Simulation summary

We ran GGA-PBEsol on VMoPd4 in P4/mmm and found that its unit-cell volume (Z = 1) is 85.60 Å³. When C18H10Cl2N2O4 in P21/c is calculated with BEEF-vdW, the unit-cell volume is 820.9 Å³ and the number of atoms in the cell is 72. When MgTaCo2 in Fm-3m is calculated with EAM (force field), the unit-cell volume (Z = 4) is 243.9 Å³. We ran r2SCAN+rVV10 on Tl2CuNbTe4 in C2 and found that its unit-cell volume is 512.3 Å³ and its number of formula units Z is 2. We ran r²SCAN on NbCo3B2 in P6/mmm and found that its unit-cell volume (6 atoms) is 58.26 Å³ and its volume per atom is 9.710 Å³. When Cu in Fm-3m is calculated with optB86b-vdW, the unit-cell volume is 46.71 Å³, the number of atoms in the cell is 4 and the volume per atom is 11.68 Å³. When AgCu in P63/mmc is calculated with LDA, the unit-cell volume is 62.70 Å³ and the number of formula units Z is 2. When Sc4CGa2 in I4/mmm is calculated with HSE06, the unit-cell volume is 271.2 Å³, the number of atoms in the cell is 14 and the volume per atom is 19.38 Å³. We ran r²SCAN on TiTa2N4 in C2/m and found that its unit-cell volume is 157.9 Å³, its number of atoms in the cell is 14 and its volume per atom is 11.28 Å³. When rock salt SnTe in Fm-3m is calculated with r²SCAN, the unit-cell volume (8 atoms) is 258.4 Å³. When Cu2AlSi in Fm-3m is calculated with r²SCAN, the unit-cell volume is 207.7 Å³ and the number of atoms in the cell is 16. When CaBiS2F in P4/nmm is calculated with PBE+D3(BJ), the unit-cell volume is 211.2 Å³, the number of atoms in the cell is 10 and the volume per atom is 21.12 Å³.